Simulation summary

Compound, Symmetry, Functional, Elastic stiffness constant C44 [GPa], Elastic stiffness constant C55 [GPa], Elastic stiffness constant C66 [GPa], Elastic stiffness constant C15 [GPa], Elastic stiffness constant C25 [GPa], Elastic stiffness constant C35 [GPa]
GaPSe₄, P2₁/c, r2SCAN+rVV10, 15.8, 22.3, 14.9, -4.4, -1.6, -10.1